compound  symmetry  system  theory  result
C14H30CoN2O16  P-1  (100) surface, ending in O over O and CH4O  r2SCAN+U+rVV10  moment within spheres of topmost atoms (Co) 2.64 μB
CoF2  Fm-3m  (331) surface, ending in half a plane of F over half a plane of Co, half a plane of F and F  r2SCAN+U  moment within spheres of topmost atoms (Co) 2.62 μB
V4CaO10(010) surface  Pmm2, No. 25  outermost layer half a layer of O, subsurface VO  r2SCAN  moment within spheres of topmost atoms (V) 0.17 μB
CuZrF6 (copper(II) hexafluorozirconate)  P-1, No. 2  (010) facet, outermost layer F, subsurface 2 F  r2SCAN  moment within spheres of topmost atoms (Cu) 0.80 μB
La5V3O7Se6  Pmmn  (001) surface, ending in Se over 2 La  r2SCAN  moment within spheres of topmost atoms (V) 0.78 μB
Ca4Mn2O7  Cmce  (201) surface, ending in CaO over 2 O, Ca, Mn and O  r2SCAN+U  moment within spheres of topmost atoms (Mn) 3.11 μB
CaMnO3  Pnma  (100) surface, ending in 2 O over Ca  r2SCAN+U  moment within spheres of topmost atoms (Mn) 2.33 μB
Cs4MnAs2S8  P-1  (010) surface, ending in Cs over 2 S  r2SCAN+rVV10  moment within spheres of topmost atoms (Mn) 4.37 μB
C9H11Cu2N15(011) surface  P-1, No. 2  outermost layer N (out of HN), subsurface H, H, HN, H (out of HN) and C2H  r2SCAN+rVV10  moment within spheres of topmost atoms (Cu) 0.58 μB
AlAg2F6(001) surface  P2_1/c, No. 14  outermost layer Ag, subsurface F  r2SCAN  moment within spheres of topmost atoms (Ag) 0.24 μB
IrNiF6(10-10) surface  P-31c, No. 163  outermost layer NiF4, subsurface Ir2F4  r2SCAN  moment within spheres of topmost atoms (Ni) 1.62 μB; moment within spheres of topmost atoms (Ir) 0.49 μB
Co2O5P(001) surface  I4_1/amd, No. 141  outermost layer half a layer of Co, subsurface 2 O  r2SCAN  moment within spheres of topmost atoms (Co) 2.58 μB
Au2V(001) surface  Immm, No. 71  outermost layer Au, subsurface V  r2SCAN  moment within spheres of topmost atoms (V) 2.42 μB
Ni4Fe(121) surface  I4/m, No. 87  outermost layer Ni4Fe, subsurface Ni4Fe  r2SCAN  moment within spheres of topmost atoms (Ni) 0.83 μB; moment within spheres of topmost atoms (Fe) 3.23 μB
V2MnAg2SrO8(110) surface  C2/c, No. 15  outermost layer O (out of AgVO2), subsurface O, AgO, V, AgVO (out of AgVO2) and O  r2SCAN+U  moment within spheres of topmost atoms (Mn) 4.07 μB
MnGe(BO3)2  R-3  (0001) surface, ending in half a plane of Mn over BO3  r2SCAN+U  moment within spheres of topmost atoms (Mn) 3.94 μB
RhNiCoV(111) surface  Pmmm, No. 47  outermost layer RhNiCoV, subsurface RhNiCoV  r2SCAN  moment within spheres of topmost atoms (Rh) 0.43 μB; moment within spheres of topmost atoms (Co) 1.84 μB; moment within spheres of topmost atoms (Ni) 0.50 μB; moment within spheres of topmost atoms (V) 1.61 μB
NpP (neptunium monophosphide)  Fm-3m, No. 225  (110) facet, outermost layer NpP, subsurface NpP  r2SCAN  moment within spheres of topmost atoms (Np) 3.67 μB
Rb2NaCoF6  Immm  (110) surface, ending in half a plane of Rb over F  r2SCAN+U  moment within spheres of topmost atoms (Co) 3.11 μB
RhCaO3(100) surface  Cmcm, No. 63  outermost layer RhCaO3, subsurface RhCaO3  r2SCAN  moment within spheres of topmost atoms (Rh) 0.17 μB